| formula | space group | system | functional | remark | result |
|---|---|---|---|---|---|
| Na2Ni(SeO4)2·2H2O | P-1 | - | r2SCAN+U | - | rms displacement at 298 K (Na, a) 0.125 Å; rms displacement at 298 K (Na, b) 0.130 Å; rms displacement at 298 K (Na, c) 0.163 Å; rms displacement at 298 K (Ni, a) 0.087 Å; rms displacement at 298 K (Ni, b) 0.093 Å; rms displacement at 298 K (Ni, c) 0.090 Å |
| NiCu4 | R-3m | - | DFT-r2SCAN | - | absorption of a small sphere in water (400 to 700 nm) 22 μm²/μm³; absorption of a small sphere in water (700 to 1350 nm) 3.5 μm²/μm³ |
| Cr1 Hf1 P1 | - | (001) film, film thickness ~8 Å | DFT-r2SCAN | doubtful | magnetic moment 0.04 μB per atom |
| hexagonal Al1 Ni2 Sc1 | P63/mmc, #194 | - | DFT-r2SCAN | - | density 5.48 g/cm³; energy above competing phases 38 meV/atom; cohesive energy 4.80 eV/atom; states at Fermi level 0.80 per eV per atom |
| monoclinic Cs2 O8 S2 | P21/c, #14 | - | DFT-HSE06 | - | calculated band gap 6.27 eV |
| InGaSTe | R3m | sheet, 2 layers | HSE06+D3 | - | cleavage energy 0.21 J/m² |
| InGeTe3 | R-3 | at 600 K | r2SCAN+rVV10 | - | median speed (heat carriers along the best direction) 1.5 km/s; median lifetime (heat carriers along the best direction) 6.8 ps |
| CaBe2As2 | P-3m1 | - | r2SCAN + SOC | The undoped crystal's own electrons and holes change the coefficient by 10 μV/K or more up to 10¹⁸ per cm³ at 900 K, and the second set's often at heavier doping and lower temperature too. Those values hang on the gap, and on giving electrons and holes the same relaxation time. r2SCAN usually makes a gap too narrow. HSE06 gives these bands a gap of 1.14 eV | undoped Seebeck coefficient (a, 600 K) -99 μV/K; undoped Seebeck coefficient (a, 900 K) -112 μV/K; undoped Seebeck coefficient (c, 600 K) 670 μV/K; undoped Seebeck coefficient (c, 900 K) 489 μV/K |